Calculated properties

With DFT-r2SCAN, we obtain for Co6Ni9Ga (P-6m2) a unit cell volume (Z = 1) of 172.0 Å³ and a volume per atom of 10.75 Å³.
Calculations on Hf2ZrS5Se (P3m1) with DFT (LDA) yield a unit cell volume of 190.3 Å³ and a number of atoms in the cell of 9.
With DFT-PBE, we obtain for PrN (P63/mmc) a unit cell volume (Z = 2) of 83.00 Å³.
With PBE+D3(BJ), we obtain for Janus SnSSe (P3m1) a unit cell volume of 72.10 Å³ and a number of atoms in the cell of 3.
Calculations on Zn2GeSiP4 (I-4) with DFT-r2SCAN yield a unit cell volume (16 atoms) of 310.4 Å³ and a volume per atom of 19.40 Å³.
With DFT-PBEsol, we obtain for MnN (P63/mmc) (remark: not the ground state) a unit cell volume (Z = 2) of 31.83 Å³ and a volume per atom of 7.956 Å³.
Calculations on InGaP2 (Cmmm) with DFT-r2SCAN yield a unit cell volume of 386.7 Å³, a number of formula units Z of 4 and a volume per atom of 24.17 Å³.
With AM05, we obtain for Ba2BiInSe5 (Cmc21) a unit cell volume of 1086 Å³ and a number of atoms in the cell of 36.
With r²SCAN+rVV10, we obtain for C10H16N6O4S (P-1) a unit cell volume (Z = 2) of 654.2 Å³ and a volume per atom of 8.840 Å³.
With DFT-r2SCAN, we obtain for TlGdW2O8 (P-3m1) a unit cell volume (12 atoms) of 239.4 Å³.
With DFT-r2SCAN, we obtain for ZnNiH3 (Pm-3m) a unit cell volume of 35.31 Å³ and a number of atoms in the cell of 5.
With DFT-r2SCAN, we obtain for NaLi2P (Pmmn) a unit cell volume of 143.7 Å³ and a number of atoms in the cell of 8.
Calculations on RbK2TlBr4 (P2/m) with DFT-PBEsol yield a unit cell volume (Z = 1) of 290.8 Å³ and a volume per atom of 36.35 Å³.
With PET-OMATPES (a learned potential that was trained on r²SCAN), at its own relaxed structure and not DFT's, we obtain for zinc-blende AlP (F-43m) a unit cell volume (8 atoms) of 163.9 Å³ and a volume per atom of 20.49 Å³.
Calculations on AuCuZn (P3m1) with DFT-HSE06 yield a unit cell volume (Z = 1) of 43.87 Å³.
Calculations on Lu16Cu15CoO48 (P-1) with r²SCAN+U yield a unit cell volume (80 atoms) of 867.2 Å³.